Computed values

CaF2-type nickel disilicide by LDA => unit cell volume (Z = 4) 153.6 Å³
Al$_{2}$B$_{3}$As$_{3}$Sb$_{2}$ (Imm2, #44) by PBEsol => volume of the conventional unit cell (Z = 2) 374.6 Å³, volume per atom 18.73 Å³
MgSn$_{3}$As$_{2}$Br$_{2}$ (P$\bar{3}$m1, #164) by r2SCAN+rVV10 => conventional cell volume 2086 Å³, number of atoms in the cell 80
NiPdF$_{4}$ (nickel palladium fluoride) (P4/mmm, #123) by r2SCAN+U => conventional cell volume (Z = 1) 75.78 Å³, volume per atom 12.63 Å³